DFT (r2SCAN) run on Sr2RuH6 [Fm-3m], at 300 K finished: cubic forces at classical thermal displacements percent of harmonic = 18